Calculated properties

[r²SCAN] PdY6S4 (space group Cmcm, No. 63): energy of formation = -1.8 eV/atom
[r²SCAN+rVV10] Cs2Pd3ThS6 (space group Fmmm): energy above hull = 0.0 meV/atom, cohesive energy = 4.57 eV/atom, density = 5.23 g/cm³, formation energy with spin-orbit coupling = -1.260 eV/atom
[r²SCAN] Ga3Pt4Y2Si (space group P-4m2, No. 115): absorption of a small sphere in water (400 to 700 nm) = 22 μm²/μm³, absorption of a small sphere in water (700 to 1350 nm) = 5.2 μm²/μm³
[r²SCAN+rVV10] CH3CoNa3O7P2 (space group P21/m, No. 11): volume = 11 Å³/atom
[r²SCAN+U+rVV10] (H3O)FeMo2O8·2H2O (space group P1): field gradient Vzz (Fe) = 4.10 ×10²¹ V/m², field gradient's asymmetry (Fe) = 0.51
[r²SCAN] Sn2IrHf6 (space group P-62m, No. 189): field gradient Vzz (Sn) = 16.9 ×10²¹ V/m², field gradient's asymmetry (Sn) = 0.00
[r²SCAN] Pt4PdMg (space group P21/m, No. 11): absorption of a small sphere in water (400 to 700 nm) = 16 μm²/μm³, absorption of a small sphere in water (700 to 1350 nm) = 3.0 μm²/μm³
[Boltzmann equation in r²SCAN+rVV10] ordered Cd0.5Zn0.5SnAs2 (space group I-4, No. 82): share of the lattice thermal conductivity that is tunnelling between modes at 300 K by the Boltzmann equation in r2SCAN = 0.98 %, ratio of the best direction's lattice thermal conductivity to the worst's at 300 K by the Boltzmann equation in r2SCAN = 1.00, lattice thermal conductivity in its worst direction at 300 K by the Boltzmann equation in r2SCAN = 10.27 W/(m K), mean width of the phonons, as a share of their frequency, at 300 K by the Boltzmann equation in r2SCAN = 1.29 %, mean lattice thermal conductivity in r2SCAN with dispersion forces at 300 K = 10.28 W/(m K)
[r²SCAN+U] CrMn3P6Te2O24 (space group P1, No. 1): effective density of valence states at 300 K = 4.9e+20 per cm³, distance to the next valence band of its spin = 0.66 eV, distance to the valence top of the other spin = 0.28 eV
[HSE] Hg2SrF8 (space group I-4, No. 82): calculated band gap = 2.3 eV
[r²SCAN] Ag5Sc4Y (space group P4/mmm, No. 123): resistivity times mean free path along worst axis = 18.9 ×10⁻¹⁶ Ω m²
[PBE+D3] MgBr2 (magnesium bromide) (space group P-3m1, No. 164): energy of formation = -1.5 eV/atom; vs observed: formation enthalpy = -123.7 kcal/mol, or -1.788 eV/atom (CdI2 type, 298 K)
[r²SCAN+rVV10] Rb2Pu2TiSe6 (space group C2/m): band centre from the valence band top (filled shells, Ti 3d) = -3.21 eV, electrons per atom (filled shells, Se 4p) = 4.6, band centre from the valence band top (filled shells, Se 4p) = -2.84 eV
[r²SCAN + SOC] AgHoTe2 (space group P-421m, No. 113), n-type carriers (remark: The undoped crystal's own electrons and holes change the coefficient by 10 μV/K or more up to 10¹⁸ per cm³ at 900 K, and the second set's often at heavier doping and lower temperature too. Those values hang on the gap, and on giving electrons and holes the same relaxation time. r2SCAN usually makes a gap too narrow. In the DFT code and without spin-orbit coupling, HSE06 gives these bands a gap of 1.42 eV): highest power factor over relaxation time (300 K) = 9.2 ×10¹⁰ W/(m K² s), highest power factor over relaxation time (600 K) = 35 ×10¹⁰ W/(m K² s), highest power factor over relaxation time (900 K) = 65 ×10¹⁰ W/(m K² s)
[r²SCAN+rVV10] Y5Si3 (10-10) (P63/mcm) on a LaCuOSe (100) (P4/nmm) substrate: shortest distance across = 2.17 Å, interface dipole = 0.385 eV
[r²SCAN+rVV10] ZnK2SiSe4 (space group I-42m, No. 121): mean surface energy of the equilibrium shape = 0.40 J/m², share of the equilibrium shape on its main form of face = 44 %, flatness of the equilibrium shape = 1, elongation of the equilibrium shape = 1.61, sphericity of the equilibrium shape = 0.92, formation energy of a 5 nm particle = -0.966 eV per atom
[r²SCAN+rVV10] Ga2SrCl8 (space group P2/c, No. 13): field gradient Vzz (Sr) = -1.19 ×10²¹ V/m², field gradient's asymmetry (Sr) = 0.69, quadrupole coupling size (Sr) = 8.80 MHz, highest NQR line (Sr) = 1.41 MHz, field gradient Vzz (Ga) = -1.70 ×10²¹ V/m², field gradient's asymmetry (Ga) = 0.46
[r²SCAN] PdNaPS4 (space group I4/mcm, No. 140): mean longitudinal polar phonon = 25 meV
[r²SCAN] Sc2VInC (space group P4/mmm): quadrupole coupling size (V) = 16.9 MHz, highest NQR line (V) = 3.62 MHz, field gradient Vzz (In) = -4.03 ×10²¹ V/m², field gradient's asymmetry (In) = 0.00, quadrupole coupling size (In) = 75.1 MHz, highest NQR line (In) = 12.5 MHz
[r²SCAN+D3(BJ)] C3H6Se (space group P21/c, No. 14): energy of formation = -0.1 eV/atom
[r²SCAN] BiGa2S4 (space group P4/nnc), at 600 K: lattice thermal conductivity = 2.2 W/(m K), isotopically pure lattice thermal conductivity = 2.3 W/(m K), lattice thermal conductivity in 100 nm grains = 1.6 W/(m K), lattice thermal diffusivity = 1.4 mm²/s, isochoric heat capacity = 1.62 MJ/(m³ K), heat capacity weighted anharmonic linewidth percent of frequency = 4.1
[r²SCAN+rVV10] Mo4GaTe8 (space group F-43m, No. 216): effective density of valence states at 300 K = 2e+20 per cm³, distance to the next valence band of its spin = 0.11 eV, distance to the valence top of the other spin = 0.15 eV
[r²SCAN+rVV10] C6H9NO4 (space group P212121): electrons per atom (filled shells, C 2p) = 2.5, band centre from the valence band top (filled shells, C 2p) = -5.48 eV, electrons per atom (filled shells, H 1s) = 0.6, band centre from the valence band top (filled shells, H 1s) = -5.61 eV, electrons per atom (filled shells, O 2p) = 4.6, band centre from the valence band top (filled shells, O 2p) = -3.55 eV
[r²SCAN] CuCo4 (space group I4/m, No. 87): colour CIELAB (L*) = 82, colour CIELAB (a*) = 2, colour CIELAB (b*) = -1, colour CIELAB (C*) = 2
[r²SCAN] NbZr3Sc4N8 (space group R-3m, No. 166): density = 5.94 g/cm³, cohesive energy = 6.87 eV/atom, states at Fermi level = 0.271 per eV per atom
[r²SCAN] Zr2GeC MAX phase: unscreened plasma energy of free electrons = 4.66 eV, least unscreened plasma energy over polarisations = 4.12 eV, lowest plasmon = 18.78 eV, sunlight absorbed by an opaque piece = 46 %, daylight through a 10 nm film = 23 %, width of hyperbolic range = 0.00 eV
[r²SCAN] GaNi2Mg3 (space group Fd-3m, No. 227): electron phonon coupling lambda = 0.19, three lowest branches share of lambda = 7 %, superconducting temperature = 0.00 K, superconducting temperature anisotropic = 0.00 K, Sommerfeld coefficient with phonon enhancement = 6.5 mJ/(K² mol of formula units), states of both spins at Fermi level = 0.39 per eV per atom
[r²SCAN+rVV10] BaIn6Bi2 (space group P4/mmm): absorption of a small sphere in water (400 to 700 nm) = 10 μm²/μm³, absorption of a small sphere in water (700 to 1350 nm) = 2.8 μm²/μm³
[r²SCAN+rVV10] C19H13CoNO5 (space group C2/c): mean Bader basin volume (N) = 8.8 Å³, mean Bader basin volume (H) = 6.0 Å³, mean Bader basin volume (Co) = 9.0 Å³, mean Bader basin volume (C) = 10.2 Å³, mean Bader basin volume (O) = 14.4 Å³
[r²SCAN] CdPbSSe (space group P-6m2): lowest optical phonon at the zone centre (negative if imaginary) = 27.50 cm⁻¹
[r²SCAN+rVV10] Cs2Hg3Cl8 (space group C2/m): electrons per atom (filled shells, Cs 5p) = 6.0, band centre from the valence band top (filled shells, Cs 5p) = -6.06 eV, electrons per atom (filled shells, Hg 5d) = 9.9, band centre from the valence band top (filled shells, Hg 5d) = -5.06 eV, electrons per atom (filled shells, Cl 3p) = 5.6, band centre from the valence band top (filled shells, Cl 3p) = -1.24 eV
[r²SCAN] ordered Mg0.75Zn0.25Se (space group I-42m, No. 121): density = 3.73 g/cm³, energy above competing phases = 13 meV/atom, cohesive energy = 3.40 eV/atom